Calculated properties

Q: What does DFT (r2SCAN) give for LaCu5Ga2 (Immm)?
A: The E above hull is 103 meV atom⁻¹, the E$_{coh}$ per atom is 3.84 eV/atom, the density of states at the Fermi level is 0.42 per eV per atom, the bare electronic specific heat coefficient γ is 8.00 mJ/(mol K²) and the mass per unit volume is 7.69 g/cc.

As measured, CaSn3 (Pm-3m) has a density of 6.01 g/cm³ (273 K) and a formation enthalpy of -180 kJ/mol.
Q: What does DFT (r2SCAN) give for tetragonal CaSn$_3$ (#99)?
A: The E above hull is 49 meV atom⁻¹, the E$_{coh}$ per atom is 3.33 eV/atom, the density of states at the Fermi level is 0.22 per eV per atom, the bare electronic specific heat coefficient γ is 2.08 mJ/(mol K²), the mass per unit volume is 6.11 g/cc and the formation energy per atom including spin-orbit coupling is -0.360 eV/atom.

Task: estimate the DFT (r2SCAN) result for triclinic Ti$_2$TaNb$_3$ (#2).
Answer: E above hull 39 meV atom⁻¹, E$_{coh}$ per atom 6.07 eV/atom, density of states at the Fermi level 1.42 per eV per atom, bare electronic specific heat coefficient γ 20.16 mJ/(mol K²), mass per unit volume 8.69 g/cc and formation energy per atom including spin-orbit coupling 0.033 eV/atom

Task: estimate the DFT (r2SCAN) result for tetragonal SrRhZnGe$_2$ (#119).
Answer: E above hull 87 meV atom⁻¹, E$_{coh}$ per atom 3.84 eV/atom, density of states at the Fermi level 0.51 per eV per atom, bare electronic specific heat coefficient γ 6.05 mJ/(mol K²) and mass per unit volume 6.87 g/cc